* Rb5PSe4Cl2 (No. 38): r2SCAN+rVV10 energy above hull 73 meV/atom, cohesive energy 3.15 eV/atom, density 3.26 g/cm³
* Ni3Sn(PO4)4 (Pm), (010) surface, ending in O over O and NiSnP2O4, from the bulk band edges: DFT (r2SCAN) surface electron affinity 7.0 eV
* HfTeS (No. 156): r2SCAN+rVV10 mean Bader charge (Hf) 2.01 e, mean Bader charge (Te) -0.83 e, mean Bader charge (S) -1.18 e
* LiTlAl2Br8 (No. 147): r2SCAN+rVV10 formation energy -1.3 eV/atom
* Ni2CoS4 (No. 74): DFT (r2SCAN) states at the Fermi level per eV per atom of its element (Ni 3d) 0.53, states at the Fermi level per eV per atom of its element (Co 3d) 0.48, states at the Fermi level per eV per atom of its element (S 3p) 0.34
* Zr3NiIr2Al3 (No. 189): DFT (r2SCAN) states at Fermi level with spin-orbit coupling 0.42 per eV per atom, cohesive energy with spin-orbit coupling 5.89 eV/atom
* Sr2Ag6Ga3 (No. 167): DFT (r2SCAN) absorption of a small sphere in water (400 to 700 nm) 19 μm²/μm³, absorption of a small sphere in water (700 to 1350 nm) 4.1 μm²/μm³
* Sc5Co2Pt (No. 140): DFT (r2SCAN) nearest neighbours (Co–Co) 2.17 Å, nearest neighbours (Sc–Co) 2.67 Å, nearest neighbours (Sc–Pt) 2.85 Å
* Ta(110) on YTaO4(−111) (M′-fergusonite structure): r2SCAN+rVV10 (remark: this method failed a lab check: a work of adhesion's change between two substrates) work of separation 1.91 J/m², work of adhesion (at most twice the metal's surface energy) 1.91 J/m², contact angle 109 degrees
* Hf4CN3 (No. 166): DFT (r2SCAN) rms displacement along one axis at 298 K (Hf) 0.052 Å, rms displacement along one axis at 298 K (C) 0.057 Å, rms displacement along one axis at 298 K (N) 0.061 Å
* K2PtH4 (P42/mnm): DFT (r2SCAN) highest phonon frequency 2083 cm-1, mean phonon frequency 666 cm-1, Debye temperature of the mean phonon frequency 1278 K, widest phonon gap 767 cm-1, zero point energy 123.9 meV/atom, isochoric specific heat at 298 K 0.372 J/(g K)
* GdGa2 (No. 191), (10-11) slab: DFT (r2SCAN) surface energy 1.1 J/m2
* Na2PdO3 (No. 12): hybrid DFT (HSE06) electronic permittivity 5.04, refractive index 2.24, birefringence 0.583, reflectance below the gap 0.147, electronic polarisability 9.05 Å³ per formula unit
* A15 V3Ir: DFT (r2SCAN) shear modulus 134 GPa, Young's modulus 343 GPa, Poisson ratio 0.28, density 10.7 g/cm³, hydrostatic bulk modulus 257 GPa, universal anisotropy index 0.22
* KCeCdBr6 (No. 163): r2SCAN+U magnetisation 0.035 T
* LaHgO2Br (P21/m): DFT (r2SCAN) nearest neighbours (Hg–O) 2.00 Å, nearest neighbours (La–O) 2.42 Å, nearest neighbours (Hg–Br) 3.11 Å
* NaRhF5 (C2/c): hybrid DFT (HSE06) sizes of the largest moments within atomic spheres (Rh) 0.59 μB
* Bi4In8Ga4O21 (No. 8): DFT (PBEsol) calculated band gap 0.0 eV
* IrSi on AlGaSb2(001): DFT (r2SCAN) interface energy 0.71 J/m²
* RhPtZnAl (No. 216): DFT (r2SCAN) colour CIELAB (L*) 74, colour CIELAB (a*) 3, colour CIELAB (b*) 6, colour CIELAB (C*) 7
* KMoH2Cl8 (No. 2): r2SCAN+U+rVV10 formation energy -1.0 eV/atom
* monoclinic Al2O3(100)/tetragonal AgIn5Se8(001): r2SCAN+rVV10 work of separation 0.361 J/m², shortest distance across 2.49 Å, interface dipole -0.122 eV
* half-Heusler GdPdBi: r2SCAN+rVV10 cohesive energy 4.78 eV per atom
* I-copper tungsten sulfide, V_S: r2SCAN+rVV10 with HSE06 band edges zero phonon line (electron capture at charge +1) 1.93 eV, relaxation energy (electron capture at charge +1) 0.30 eV, mean phonon energy (electron capture at charge +1) 13 meV, lower bound on the Huang Rhys factor (electron capture at charge +1) 23.7, classical barrier to nonradiative capture (electron capture at charge +1) 2.21 eV, emission peak if radiative (electron capture at charge +1) 1.63 eV